Simulation summary

At the r2SCAN level, Ca6Ag2Al (space group Fmmm) shows a small-sphere absorption in water over the 400–700 nm range of 54 μm²/μm³ and a small-sphere absorption in water over the 700–1350 nm range of 5.4 μm²/μm³.

According to r2SCAN, Ruddlesden-Popper Sr3Fe2O6 (space group I4/mmm) (remark: not the ground state) has a density of states within about 0.4 eV of the Fermi energy of 0.165 states/eV per atom, a spin polarisation of the electronic states near the Fermi level of -50.42 % and a maximum local spin moment of 3.730 μB.

At the r²SCAN+rVV10 level, HfTaTeSSe2 (space group Pm) (+2.4% biaxial strain in the (001) plane, other dimensions held) shows a density of states within about 0.4 eV of the Fermi energy of 0.473 states/eV per atom, a strain energy of 13.05 meV atom⁻¹ and a direction-averaged in-plane stress σip (positive for tension) of 3.322 GPa.

At the MACE-MPA-0 (machine-learned potential) level, Ge incorporated on the P sublattice (next to 4 Ga) in InGa3P4 (space group Amm2) (site fraction 1/16) shows a substitution energy of 0.69 eV.

At the r²SCAN+D3(BJ)-ATM level, Ba2SrSeO6 (space group Fm-3m) shows a formation energy of -2.37 eV per atom.

At the r²SCAN0 level, SiGeO4 (space group Cc) (+1.6% biaxial strain in the (001) plane) shows a calculated minimum direct band gap of 7.796 eV.

According to r2SCAN, Ba3Al10GeO20 (space group C2/m) has a barium 5p occupation number per atom of 5.9, an occupied Ba 5p band center relative to the valence band maximum of -10.03 eV, an aluminum 3p occupation number per atom of 0.7, an occupied Al 3p band center relative to the valence band maximum of -3.25 eV, a germanium 4s occupation number per atom of 0.6 and an occupied Ge 4s band center relative to the valence band maximum of -7.16 eV.

According to r²SCAN+rVV10, the (110) surface of Zr2Si (space group I4/mcm) has a γ_surf of 2.54 J m⁻².